Computed values

crystal  symmetry  theory  result
orthorhombic Cs4Au2SbAs  Amm2, orthorhombic  HSE06 hybrid DFT  volume of the unit cell 647.3 Å³; number of atoms in the cell 16; volume per atom 40.46 Å³
tetragonal VCo3Ga2  P4/mmm, tetragonal  HSE06 hybrid DFT  cell volume V 68.26 Å³; number of atoms in the cell 6
Hg2SSe  Cm  Stillinger-Weber (force field)  unit cell volume 425.2 Å³; number of formula units Z 4; volume per atom 26.58 Å³
cubic YAu2Al  Fm-3m, cubic  r2SCAN meta-GGA  volume of the unit cell 313.0 Å³; number of formula units Z 4
monoclinic ScTaS4  P2/m, monoclinic  r²SCAN+D3(BJ)  unit cell volume 126.3 Å³; number of atoms in the cell 6; volume per atom 21.05 Å³
orthorhombic Pb3Y2Sn3S12  Pmc21, orthorhombic  r2SCAN meta-GGA  unit cell volume (40 atoms) 928.0 Å³
tetragonal Ta5Re  P4/mmm, tetragonal  HSE06 hybrid DFT  cell volume 104.2 Å³; number of atoms in the cell 6
Nb4O5  I4/m  r²SCAN0  cell volume V (18 atoms) 193.9 Å³; volume per atom 10.77 Å³
orthorhombic NbCuZn2  Cmmm, orthorhombic  BEEF-vdW  unit-cell volume (Z = 2) 118.9 Å³
monoclinic ThZrBi  C2/m, monoclinic  r²SCAN+rVV10  conventional cell volume 345.4 Å³; number of formula units Z 4; volume per atom 28.78 Å³
hexagonal Y6FeTe2  P-62m, hexagonal  GGA-PBEsol  unit-cell volume (Z = 1) 229.3 Å³
rhombohedral Ta3Ru4Zn  R-3m, rhombohedral  r2SCAN meta-GGA  conventional cell volume (hexagonal axes) 361.9 Å³; number of atoms in the cell 24
Si5CGe4  I-4  r2SCAN meta-GGA  unit cell volume (20 atoms) 369.2 Å³
trigonal Zr2TiPt9  P-3m1, trigonal  GGA-PBEsol  cell volume V (Z = 1) 187.1 Å³
InZrCu4  F-43m  HSE06 hybrid DFT  cell volume (24 atoms) 357.1 Å³
monoclinic BiSb3I2  C2/m, monoclinic  r²SCAN+rVV10  unit cell volume (24 atoms) 877.7 Å³; volume per atom 36.57 Å³